Simulation summary

Zr3CoPtNiAl3 (P-6) / r2SCAN / cell volume per atom: 16.4 Å^3/atom